{"formula": "CdCl2", "sg": "R-3m", "case": "sheet, 3 layers", "xc": "PBEsol+D3(BJ)", "average electron effective mass [m₀]": 0.72}
{"formula": "C11H7Co2N3O7", "sg": "P-1, No. 2", "xc": "r²SCAN+rVV10", "average volume of cobalt atoms by Bader partitioning [Å³]": 9.6, "average volume of carbon atoms by Bader partitioning [Å³]": 8.6, "average volume of oxygen atoms by Bader partitioning [Å³]": 14.8, "average volume of nitrogen atoms by Bader partitioning [Å³]": 12.5, "average volume of hydrogen atoms by Bader partitioning [Å³]": 4.6}
{"formula": "Fd-3m C(100) on C2/m As2Te3(001)", "xc": "r²SCAN+rVV10", "minimum distance across the interface d_min [angstrom]": 1.85}
{"formula": "Zr2PTe", "sg": "P63/mmc, No. 194", "xc": "r2SCAN meta-GGA", "first-neighbor distance r(Zr–P) [angstrom]": 2.58, "first-neighbor distance r(Zr–Te) [angstrom]": 3.02}
{"formula": "NaCoPaO4", "sg": "Imma, No. 74", "xc": "r²SCAN+U shifted to the HSE06 gap", "refractive index n_a at 589 nm": 1.84, "RI at 589 nm (along b)": 2.00, "refractive index n_c at 589 nm": 1.98}
{"formula": "CdSbAs", "sg": "C2", "xc": "r²SCAN+rVV10", "net magnetic moment μ [μB per atom]": 0.00}
{"formula": "GeS (001) (Pnma)/Y2Ti2O7 (110) (Fd-3m) heterostructure", "xc": "r²SCAN+rVV10 with HSE06 band edges", "VBO (GeS − Y2Ti2O7) [eV]": 3.23, "CBO (GeS − Y2Ti2O7) [eV]": 0.419}
{"formula": "Au4GaGe", "sg": "P2/m, No. 10", "xc": "r2SCAN meta-GGA", "elastic stiffness constant C46 [GPa]": -6.6}
{"formula": "BaSn3Te4", "sg": "Cmmm, No. 65", "case": "holes", "xc": "HSE06+SOC", "thermopower at 600 K for a doping level of 1e+18 cm⁻³ [μV/K]": 411, "thermopower at 600 K for a doping level of 1e+19 cm⁻³ [μV/K]": 259, "thermopower at 600 K for a doping level of 1e+20 cm⁻³ [μV/K]": 180, "thermopower at 600 K for a doping level of 1e+21 cm⁻³ [μV/K]": 87}
{"formula": "Mn3FeO8", "sg": "P63mc, No. 186", "xc": "r²SCAN+U shifted to the HSE06 gap", "calculated optical absorption onset relative to E_g [eV]": 0.03, "E_onset (direct absorption, α = 10/μm) [eV]": 1.79, "absorption coefficient at 589 nm from direct transitions [per μm]": 8.3, "ideal PCE at 0.5 μm absorber thickness (direct transitions only) [%]": 29.2}
{"formula": "Ag2Te3", "sg": "Immm", "xc": "r²SCAN+rVV10", "width of the hyperbolic frequency range [eV]": 2.67, "mean imaginary dielectric constant ε₂ due to interband transitions at wavelengths of 800 to 2500 nm": 18}
{"formula": "BeO (0001)B (P63mc)/Si2N2O (110) (Cmc21) heterostructure, fit 3", "xc": "r²SCAN+rVV10 with HSE06 band edges", "VBO (BeO − Si2N2O) [eV]": -2.79, "CBO (BeO − Si2N2O) [eV]": 0.157}
{"formula": "CaY2Po4", "sg": "P2/m, No. 10", "xc": "r²SCAN+rVV10", "convex hull distance ΔE_hull [meV per atom]": 14, "cohesive energy E_c [eV/atom]": 4.37, "crystal density [g/cc]": 6.87, "E_form (SOC) [eV/atom]": -1.300}
{"formula": "AgIn2PS2", "sg": "I-4m2", "xc": "GGA-PBEsol", "ΔH_f [eV/atom]": -0.35}
{"formula": "LaCu2Ga3", "sg": "P6/mmm, No. 191", "case": "substitutional tin on the gallium site (Sn_Ga), 1 in every 18 substituted", "xc": "HSE06 hybrid DFT", "substitution energy [eV]": 0.49}
{"formula": "SrMgH4", "sg": "Cmc21, No. 36", "xc": "r2SCAN meta-GGA", "first-neighbor distance r(Mg–H) [angstrom]": 1.88, "first-neighbor distance r(Sr–H) [angstrom]": 2.43}
{"formula": "LuGeTeO6", "sg": "P312, No. 149", "case": "lattice fixed to that of LaGeTeO6", "xc": "GGA-PBEsol", "remark": "doubtful: the average over energy may be far from the value at the Fermi level itself, and can even change the other way", "density of states within about 0.2 eV of the Fermi energy [states/eV per atom]": 0.509}
{"formula": "Ta4Nb5Rh2", "sg": "C2/m, No. 12", "xc": "r2SCAN meta-GGA", "remark": "metallic, and in good metals electrons carry most of the heat", "B/G": 2.88, "longitudinal sound velocity v_L [km s⁻¹]": 4.99, "v_t [km s⁻¹]": 2.43, "average elastic wave velocity v_m [km s⁻¹]": 2.73, "θ_Debye [K]": 315, "minimum lattice thermal conductivity [W/m-K]": 0.82}
{"formula": "21H-carborundum", "sg": "P3m1, No. 156", "case": "ε_biax = -2% in the (0001) plane", "xc": "TM", "calculated minimum direct energy gap [eV]": 2.608, "measured": "unstrained SiC (3C, F-43m): smallest direct gap = 6.0 eV (298 K)"}
{"formula": "La3Au3SbAs2H3", "sg": "R3", "xc": "HSE06 hybrid DFT", "frequency of the lowest Γ-point optical mode (negative values denote imaginary frequencies) [cm^-1]": 53.12}
{"formula": "Ac2Ni2Ga", "sg": "Immm, No. 71", "xc": "r2SCAN meta-GGA", "crystal density [g/cc]": 9.33, "E_compound − E_competing phases [meV per atom]": 87, "cohesive energy E_c [eV/atom]": 4.18, "DOS(E_F) [per eV per atom]": 0.77}
{"formula": "FeRu4Ga3", "sg": "P4/mmm", "xc": "r2SCAN meta-GGA", "EFG V_zz (Fe) [×10²¹ V/m²]": 1.18, "electric field gradient asymmetry η at the iron nucleus": 0.54}
{"formula": "RbK2InCl4", "sg": "P2/m, No. 10", "case": "ε_biax = -1.5% in the (001) plane", "xc": "MVS", "calculated bandgap energy [eV]": 3.68}
{"formula": "Nb2IrCo3", "sg": "P63/mmc", "xc": "r2SCAN meta-GGA", "volume [Å3/atom]": 13.3}